First-principles data

Ba₂CoO₃ (Immm) by CHGNet 0.3.0 (machine-learned potential) -> unit cell volume (Z = 2) 216.5 Å³, volume per atom 18.04 Å³
CaIrPb2 (Cmcm) by DFT-PBEsol -> unit cell volume 380.1 Å³, number of atoms in the cell 16
AuAlSSe (I2₁2₁2₁) by DFT-HSE06 -> unit cell volume (16 atoms) 358.8 Å³, volume per atom 22.43 Å³
Cs2Hg3Ti2S8 (P-1) by DFT-HSE06 -> unit-cell volume (Z = 1) 448.6 Å³
Y₃InO (Pm3̄m) by DFT-r2SCAN -> cell volume V (Z = 1) 108.6 Å³, volume per atom 21.72 Å³
NbW2Mo (Immm) by DFT-r2SCAN -> unit cell volume (Z = 2) 130.2 Å³
NaLiLaYTe₄ (P2/m) by DFT (LDA) -> volume of the unit cell 233.6 Å³, number of formula units Z 1
Pt7Sn (Fm-3m) by GFN1-xTB (tight binding) -> volume of the conventional unit cell 532.9 Å³, number of atoms in the cell 32